Simulation summary

DFT (r2SCAN) predicts that amorphous Ge12Se88 (remark: a learned potential made the glass) has an εs of 7.643.
Experiment gives TiO2 (anatase, I41/amd) a surface ionisation energy of 7.3 eV (valence band maximum relative to vacuum). hybrid DFT (HSE06) predicts that a (010)-oriented brookite titanium dioxide surface (terminated by O over Ti, from the bulk band edges) has a surface ionisation energy of 8.91 eV.
DFT (r2SCAN) gives CuAgZn2 in I-4m2 a real permittivity ε′ at 633 nm of -15 and an optical dielectric constant (imaginary part, 633 nm) of 13.
DFT (PBEsol) gives Rh3Si4 in Pnma a superconducting Tc for a Coulomb pseudopotential of 0.10 of 0.00 K and a superconducting Tc for a Coulomb pseudopotential of 0.16 of 0.00 K.
r2SCAN+rVV10 gives Ba2HOBr in P3m1 (at 300 K) a phonon thermal conductivity (κph) of 4.2 W/(m K), a lattice thermal conductivity κ_pure of isotopically pure material of 4.2 W/(m K), a phonon thermal conductivity for a grain size of 100 nm of 3.1 W/(m K), a phonon thermal diffusivity of 3.2 mm²/s, an isochoric heat capacity Cv of 1.32 MJ/(m³ K) and a specific-heat-weighted anharmonic phonon linewidth in percent of frequency of 2.1.
hybrid DFT (HSE06) gives Sr3CaO4 in Cmmm a theoretical minimum direct band gap of 4.84 eV and a theoretical Eg (with SOC) of 4.79 eV.
r2SCAN+U predicts that a chemically disordered alloy of Ca0.333Ni0.667Nb2O6 in Pbcn has an alloy mixing energy E_mix of 14.6 meV/atom, an interaction parameter Ω of 0.589 eV per shared site, a total spin moment per atom of 0.15 μB/atom, a ρ_calc of 5.27 g/cm^3 and a V/V_Vegard − 1 of 0.5 %.
DFT (r2SCAN) gives Mg5GaSn in P4/mmm a reflectance (λ = 450 nm) of 76 %, a reflectance (λ = 550 nm) of 69 %, a reflectance (λ = 633 nm) of 67 % and a reflectance (λ = 650 nm) of 66 %.
hybrid DFT (HSE06) predicts that NaInGa2Cl8 in P-3 has a theoretical E_gap of 5.53 eV.
r2SCAN+rVV10 gives a (01-18)-oriented PbSnGe2Te4 surface in R3m a surface formation energy of 0.36 J m⁻².
r2SCAN+rVV10 with HSE06 band edges gives a Se self-interstitial (Se(i)) in silicon diselenide in P2_1/c (in the growth that favours it most) an E_form at the VBM (q = +2) of 0.55 eV, an E_form at the VBM (q = +1) of 0.46 eV, an E_form at the VBM (q = 0) of 0.79 eV, an E_form at the VBM (q = -1) of 3.48 eV and an E_form at the VBM (q = -2) of 6.29 eV.
r2SCAN+U predicts that Ag3Mn(PO4)2 in P-1 has a hole effective mass mh* at 9° from the b* axis of 2.1 m_0, a mh* (11° from a) of 2.9 m_0 and a hole effective mass at 2° from the c axis of 9.2 m_0.
DFT (r2SCAN) gives ZnTiF6 in R-3 an E_above_hull of 0.0 meV/atom, a cohesive energy (E_coh) of 4.71 eV per atom and a ρ_calc of 3.65 g/cm^3.
r2SCAN+rVV10 predicts that LaBiSnO6 in P2/c has a theoretical E_gap of 1.48 eV.
DFT (r2SCAN) gives PdAsTe in P2_13 a 4d-projected local density of states at the Fermi level per eV per palladium atom of 0.44, a 4s-projected local density of states at the Fermi level per eV per arsenic atom of 0.089, a 4p-projected local density of states at the Fermi level per eV per arsenic atom of 0.37, a 5s-projected local density of states at the Fermi level per eV per tellurium atom of 0.041 and a 5p-projected local density of states at the Fermi level per eV per tellurium atom of 0.51.
r2SCAN+rVV10 gives ScPSe2S2 in P-1 an electron effective mass m* of 0.99 m_0.
DFT (r2SCAN) predicts that YbPuRu2 in R-3m has a reflectance (λ = 450 nm) of 54 %, a reflectance (λ = 550 nm) of 52 %, a reflectance (λ = 633 nm) of 51 % and a reflectance (λ = 650 nm) of 51 %.
r2SCAN+rVV10 predicts that Pnma GdScO3(001) on F-43m AlAs(110) has a work of separation per unit area of 2.00 J m⁻², a shortest interatomic distance across the interface of 1.83 Å and a dipole potential step across the interface of -1.56 eV.
Measurements on PbTiO3 (P4mm) find a thermal conductivity of 2 W/(m K) (single crystal). DFT (r2SCAN) gives tetragonal PbTiO3 in P4mm a lowest optical-branch frequency at the BZ center (negative for an imaginary mode) of 98.84 cm⁻¹, a direction-averaged lattice contribution to the thermal conductivity at 300 K of 5.661 W/(m K), a κL (⊥ c, 300 K) of 6.483 W/(m K) and a direction-averaged lattice contribution to the thermal conductivity at 300 K with every element isotopically pure of 5.675 W/(m K).
DFT (PBEsol) predicts that Cu2HfTe3 in Imm2 has a harmonic mean of the directional hole effective masses of 0.414 m_0.
DFT (r2SCAN) gives BaCu2V2O8 in I-42d (at 300 K) a median vg of heat-carrying phonons along the κ_max direction of 1.9 km s⁻¹ and a median lifetime of heat-carrying phonons along the direction of highest thermal conductivity of 8.0 ps.
DFT (r2SCAN) predicts that SrY2Si3O10 in P-1 has an E_above_hull of 0.0 meV/atom, a cohesive energy (E_coh) of 6.72 eV per atom and a ρ_calc of 4.11 g/cm^3.
DFT (r2SCAN) predicts that ScRh6Sn4 in P-6m2 has a minimum rhodium–tin bond distance d_min of 2.57 Å and a minimum scandium–tin bond distance d_min of 3.20 Å.
Experimentally, MnO2 (pyrolusite, P42/mnm) has a bulk modulus of 260 GPa (isothermal). r2SCAN+rVV10 gives manganese dioxide in Pnma a bulk modulus of 209 GPa.
DFT (r2SCAN) predicts that D03 Ta3W in Fm-3m has a plasma frequency of 8.4 eV, a Fermi velocity vF (rms) of 0.69 ×10⁶ m/s, a logarithmic average phonon frequency ω_log of 14 meV, an α²F(ω)/ω-weighted RMS phonon energy of 16 meV, a λ⟨ω²⟩ of 160 meV² and a median phonon energy weighted by α²F(ω)/ω of 15 meV.
optB86b-vdW gives InAsTe3 in R3m a ρ_calc of 6.48 g/cm^3 and an energy relative to competing phases of 21 meV/atom.
HSE06+D3(BJ) predicts that a free-standing 2D crystal of boron monoselenide in R-3m (2 layers) has a theoretical E_gap of 3.29 eV.
DFT (r2SCAN) gives La3Ni3Sn in P6_3/m a ħω_p (intraband, unscreened) of 2.83 eV, a minimum Drude plasma frequency over polarization directions of 1.60 eV, a lowest plasmon energy of 11.27 eV, a localized surface plasmon resonance quality factor −ε1/ε2 at 633 nm of 0.09, a solar absorptance of an opaque sample of 42 % and a light transmittance τv of a 10 nm layer of 21 %.
DFT (r2SCAN) gives Sc4MgRh2Zn in R-3m a density of states at the Fermi level of 0.63 per eV per atom.
r2SCAN+rVV10 gives Cs2Bi2ZnS5 in Pnma a hole effective mass along c of 1.4 m_0, a hole effective mass along the b axis of 1.5 m_0 and an effective hole mass parallel to a of 35 m_0.
AFQMC on cohesion (with the RPA's size correction) predicts that SbSiTe3 in R-3 has an auxiliary-field QMC cohesive energy E_coh of 3.07 eV per atom and a fraction of the cohesive energy due to electron correlation of 67 %.
r2SCAN+rVV10 predicts that Y5SbTe5 in C2/m has a 4d-projected local density of states at the Fermi level per eV per yttrium atom of 0.59, a 5s-projected local density of states at the Fermi level per eV per antimony atom of 0.003, a 5p-projected local density of states at the Fermi level per eV per antimony atom of 0.072, a 5s-projected local density of states at the Fermi level per eV per tellurium atom of 0.002 and a 5p-projected local density of states at the Fermi level per eV per tellurium atom of 0.061.